Task: estimate the r2SCAN meta-GGA result for CdPo (space group F-43m).
Answer: volume of the unit cell (Z = 4) 307.8 Å³

Task: estimate the r2SCAN+rVV10 result for brucite Mg(OH)₂ (space group P-3m1).
Answer: volume of the unit cell (Z = 1) 39.20 Å³

Q: What does r2SCAN meta-GGA give for Ba₃Sr₃Pb₂SbGe₃ (space group C2)?
A: The volume of the unit cell (24 atoms) is 836.9 Å³ and the volume per atom is 34.87 Å³.

Task: estimate the PET-OMAD-S (machine-learned potential) result for Mo4AlC3 (space group P63/mmc).
Answer: volume of the unit cell (Z = 2) 187.4 Å³

Task: estimate the GFN1-xTB (tight binding) result for NbMoS2Se2 (space group P3m1).
Answer: volume of the unit cell 105.9 Å³ and number of formula units Z 1

Q: What does DFT-LDA give for Sn2F3Br (space group Cmcm)?
A: The volume of the unit cell is 465.1 Å³, the number of atoms in the cell is 24 and the volume per atom is 19.38 Å³.

Task: estimate the PBE+D3(BJ) result for InGa₂Sb₃ (space group I-4m2).
Answer: volume of the unit cell (12 atoms) 375.1 Å³

Q: What does r2SCAN meta-GGA give for Ba3NpO6 (space group C2/m)?
A: The volume of the unit cell is 367.2 Å³, the number of formula units Z is 2 and the volume per atom is 18.36 Å³.